{"formula": "Rb2FeF5", "sg": "P4/mmm", "case": "-1.5% uniaxial strain along [001]", "xc": "PBEsol+DMFT", "largest lasting moment of a d shell in the paramagnet [μB]": 4.792, "largest instantaneous moment of a d shell [μB]": 4.812}
{"formula": "Zn2CrS4", "sg": "Fmm2", "xc": "PBEsol+DMFT", "largest lasting moment of a d shell in the paramagnet [μB]": 2.069, "largest instantaneous moment of a d shell [μB]": 2.525}
{"formula": "MnAl", "sg": "P4/mmm", "case": "+3% uniaxial strain along [110]", "xc": "PBEsol+DMFT", "largest lasting moment of a d shell in the paramagnet [μB]": 2.250, "largest instantaneous moment of a d shell [μB]": 2.748}
{"formula": "D023 MnPd3", "sg": "I4/mmm", "xc": "PBEsol+DMFT", "largest lasting moment of a d shell in the paramagnet [μB]": 4.118, "largest instantaneous moment of a d shell [μB]": 4.195}
{"formula": "Ti2Co6B", "sg": "Fm-3m", "xc": "PBEsol+DMFT", "largest lasting moment of a d shell in the paramagnet [μB]": 0.237, "largest instantaneous moment of a d shell [μB]": 1.601, "mass enhancement of the quasiparticles": 1.547}
{"formula": "MnRh2Al3", "sg": "P4/mmm", "case": "+1.5% biaxial strain in the (001) plane", "xc": "PBEsol+DMFT", "largest lasting moment of a d shell in the paramagnet [μB]": 2.373, "largest instantaneous moment of a d shell [μB]": 2.849}
{"formula": "Ti2AlC MAX phase", "sg": "P63/mmc", "xc": "PBEsol+DMFT", "largest lasting moment of a d shell in the paramagnet [μB]": 0.000, "largest instantaneous moment of a d shell [μB]": 1.553, "mass enhancement of the quasiparticles": 1.103}
{"formula": "Cr5Co3", "sg": "Cmmm", "xc": "PBEsol+DMFT", "largest lasting moment of a d shell in the paramagnet [μB]": 0.382, "largest instantaneous moment of a d shell [μB]": 2.022, "mass enhancement of the quasiparticles": 1.488}
{"formula": "Zr2CoNiSb2", "sg": "I-42d", "xc": "PBEsol+DMFT", "largest lasting moment of a d shell in the paramagnet [μB]": 0.077, "largest instantaneous moment of a d shell [μB]": 1.357, "mass enhancement of the quasiparticles": 1.080}
{"formula": "Ba2TiTaO6", "sg": "Fm-3m", "xc": "PBEsol+DMFT", "largest lasting moment of a d shell in the paramagnet [μB]": 0.376, "largest instantaneous moment of a d shell [μB]": 1.308, "mass enhancement of the quasiparticles": 1.608}
{"formula": "Sc5Co4Ni", "sg": "P4/mmm", "case": "+0.8% uniaxial strain along [100]", "xc": "PBEsol+DMFT", "largest lasting moment of a d shell in the paramagnet [μB]": 0.326, "largest instantaneous moment of a d shell [μB]": 1.441, "mass enhancement of the quasiparticles": 1.556}
{"formula": "Fe3Al2Ge", "sg": "P63/mmc", "xc": "PBEsol+DMFT", "largest lasting moment of a d shell in the paramagnet [μB]": 1.218, "largest instantaneous moment of a d shell [μB]": 2.025}
{"formula": "TaNbFe2B2", "sg": "Amm2", "case": "neutral V_Nb center, 30-atom cell", "xc": "PBEsol+DMFT", "largest lasting moment of a d shell in the paramagnet [μB]": 2.117, "largest instantaneous moment of a d shell [μB]": 2.528}
{"formula": "Ni3Cu3Al2", "sg": "P3m1", "xc": "PBEsol+DMFT", "largest lasting moment of a d shell in the paramagnet [μB]": 0.324, "largest instantaneous moment of a d shell [μB]": 1.027}
{"formula": "MnFe4", "sg": "R-3m", "case": "(0001) surface, 12.1 Å film", "xc": "PBEsol+DMFT", "largest lasting moment of a d shell in the paramagnet [μB]": 2.493, "largest instantaneous moment of a d shell [μB]": 2.922}
{"formula": "TiCo", "sg": "Pm-3m", "xc": "PBEsol+DMFT", "largest lasting moment of a d shell in the paramagnet [μB]": 0.428, "largest instantaneous moment of a d shell [μB]": 1.623, "mass enhancement of the quasiparticles": 1.596}
{"formula": "RuGe", "sg": "Pm-3m", "xc": "PBEsol+DMFT", "largest lasting moment of a d shell in the paramagnet [μB]": 0.000, "largest instantaneous moment of a d shell [μB]": 1.444, "mass enhancement of the quasiparticles": 1.089}
{"formula": "Ta2MoVC4", "sg": "Pmm2", "xc": "PBEsol+DMFT", "largest lasting moment of a d shell in the paramagnet [μB]": 0.313, "largest instantaneous moment of a d shell [μB]": 1.763, "mass enhancement of the quasiparticles": 1.123}
{"formula": "FeNiCu2", "sg": "P4mm", "xc": "PBEsol+DMFT", "largest lasting moment of a d shell in the paramagnet [μB]": 2.067, "largest instantaneous moment of a d shell [μB]": 2.478}
{"formula": "V4CN3", "sg": "P2/m", "case": "on the lattice of Nb4CN3", "xc": "PBEsol+DMFT", "largest lasting moment of a d shell in the paramagnet [μB]": 0.391, "largest instantaneous moment of a d shell [μB]": 1.796, "mass enhancement of the quasiparticles": 1.514}
{"formula": "VMnFeGa", "sg": "F-43m", "case": "+2.4% uniaxial strain along [111]", "xc": "PBEsol+DMFT", "largest lasting moment of a d shell in the paramagnet [μB]": 0.740, "largest instantaneous moment of a d shell [μB]": 2.064, "mass enhancement of the quasiparticles": 1.654}
{"formula": "BaLaPd2P2", "sg": "P-3m1", "case": "-3.6% biaxial strain in the (0001) plane", "xc": "PBEsol+DMFT", "largest lasting moment of a d shell in the paramagnet [μB]": 0.018, "largest instantaneous moment of a d shell [μB]": 0.713, "mass enhancement of the quasiparticles": 1.013}
{"formula": "Cu2CrGeSe4", "sg": "I-42m", "xc": "PBEsol+DMFT", "largest lasting moment of a d shell in the paramagnet [μB]": 4.408, "largest instantaneous moment of a d shell [μB]": 4.482}
{"formula": "B2 MnPd", "sg": "Pm-3m", "case": "-2.4% biaxial strain in the (001) plane", "xc": "PBEsol+DMFT", "remark": "not the ground state", "largest lasting moment of a d shell in the paramagnet [μB]": 3.945, "largest instantaneous moment of a d shell [μB]": 4.026}
{"formula": "Co4HfGa3", "sg": "Im-3m", "xc": "PBEsol+DMFT", "largest lasting moment of a d shell in the paramagnet [μB]": 0.197, "largest instantaneous moment of a d shell [μB]": 1.393, "mass enhancement of the quasiparticles": 1.422}
{"formula": "MnAgIn2Se4", "sg": "I-42m", "case": "neutral Ag-on-In antisite, 32-atom cell", "xc": "PBEsol+DMFT", "largest lasting moment of a d shell in the paramagnet [μB]": 4.484, "largest instantaneous moment of a d shell [μB]": 4.528}
{"formula": "β-Co", "xc": "PBEsol+DMFT", "largest lasting moment of a d shell in the paramagnet [μB]": 0.624, "largest instantaneous moment of a d shell [μB]": 1.579}
{"formula": "majindeite (Mg2Mo3O8)", "case": "Te_Mg center (4-fold site), 1 in 4", "xc": "PBEsol+DMFT", "largest lasting moment of a d shell in the paramagnet [μB]": 0.168, "largest instantaneous moment of a d shell [μB]": 1.628}
{"formula": "ZrTi2PdO", "sg": "I4/mcm", "xc": "PBEsol+DMFT", "largest lasting moment of a d shell in the paramagnet [μB]": 0.281, "largest instantaneous moment of a d shell [μB]": 1.631, "mass enhancement of the quasiparticles": 1.263}
{"formula": "ZnNiO2", "sg": "Pmmm", "xc": "PBEsol+DMFT", "largest lasting moment of a d shell in the paramagnet [μB]": 1.883, "largest instantaneous moment of a d shell [μB]": 1.912}
{"formula": "ZrTi3", "sg": "Cmcm", "xc": "PBEsol+DMFT", "largest lasting moment of a d shell in the paramagnet [μB]": 0.183, "largest instantaneous moment of a d shell [μB]": 1.678, "mass enhancement of the quasiparticles": 1.190}
{"formula": "FeCo4Cu3", "sg": "Pmmm", "case": "+3% biaxial strain in the (100) plane", "xc": "PBEsol+DMFT", "largest lasting moment of a d shell in the paramagnet [μB]": 2.267, "largest instantaneous moment of a d shell [μB]": 2.594}